DFT results

Crystal & Space group & Functional & Lightness in the CIE L*a*b* color space & Color coordinate a* & CIELAB b* & Colour coordinate C* (CIELAB) \\
\hline
orthorhombic CaPd$_2$Ge & Cmcm & r²SCAN & 78 & 2 & 7 & 7 \\
tetragonal SrPt$_2$Zn$_2$ & P4/nmm & r²SCAN & 82 & 1 & 7 & 7 \\